We ran DFT (PBE) on Tc2FeSi (space group Fm-3m) and found that its unit cell volume (Z = 4) is 208.3 Å³ and its volume per atom is 13.02 Å³.

We ran PET-OMAD-S (machine-learned potential) on MgLiBi (space group #216) and found that its unit cell volume is 271.6 Å³ and its number of atoms in the cell is 12.

We ran r2SCAN-L on BeMgCd2Se4 (space group #111) and found that its unit cell volume is 199.3 Å³ and its number of formula units Z is 1.

When GaBNSb (space group P3m1) is calculated with PET-OMat-S (machine-learned potential), the unit cell volume (4 atoms) is 62.23 Å³ and the volume per atom is 15.56 Å³.

When CsCl-type cesium bromide is calculated with optB88-vdW, the unit cell volume (2 atoms) is 80.69 Å³.

When Rh3CuNi4 (space group P4/mmm) is calculated with MACE-MPA-0 (machine-learned potential), the unit cell volume (Z = 1) is 99.61 Å³ and the volume per atom is 12.45 Å³.

When BaSiN2 (space group #160) is calculated with PET-MAD-S 1.6+D3(BJ) (machine-learned potential), the unit cell volume (hexagonal axes) is 183.6 Å³ and the number of atoms in the cell is 12.

When LuAgSb4O12 (space group #2) is calculated with PET-MAD-S 1.6 (machine-learned potential), the unit cell volume (18 atoms) is 247.5 Å³.

When LuBi3O6 (space group #159) is calculated with r2SCAN meta-GGA, the unit cell volume is 301.6 Å³, the number of atoms in the cell is 20 and the volume per atom is 15.08 Å³.

We ran DFT (PBE) on PbZnSSe (space group #156) and found that its unit cell volume is 347.7 Å³, its number of formula units Z is 3 and its volume per atom is 28.97 Å³.

When Si2B3O7N (space group R32) is calculated with r2SCAN meta-GGA, the unit cell volume (hexagonal axes, Z = 3) is 444.2 Å³ and the volume per atom is 11.39 Å³.

When iron telluride (FeTe) (space group #194) is calculated with SevenNet-l3i5 (machine-learned potential), the unit cell volume (Z = 2) is 73.91 Å³ and the volume per atom is 18.48 Å³.

We ran r2SCAN meta-GGA on FrAg3F6 (space group #1) and found that its unit cell volume is 174.2 Å³ and its number of formula units Z is 1.

When SrPb3 (space group #221) is calculated with DFT (PBEsol), the unit cell volume is 120.7 Å³ and the number of atoms in the cell is 4.

We ran r2SCAN meta-GGA on potassium tantalate (KTaO3) (space group #148) and found that its unit cell volume (hexagonal axes) is 458.4 Å³, its number of atoms in the cell is 30 and its volume per atom is 15.28 Å³.

When MoGeHf (space group #107) is calculated with MACE-MPA-0 (machine-learned potential), the unit cell volume is 104.8 Å³, the number of formula units Z is 2 and the volume per atom is 17.46 Å³.